Calculations on the calcium vanadium nickel oxide Ca2VNi3O8 (P2/c, no. 13) with r2SCAN meta-GGA (remark: another spin order may be lower) yield a net magnetic moment per f.u. of 5.00 μ_B.
Calculations on the calcium lanthanum manganese oxide CaLaMn2O6 (Fm-3m, no. 225) with DFT (PBE) (remark: another spin order may be lower) yield a net magnetic moment per f.u. of 6.96 μ_B.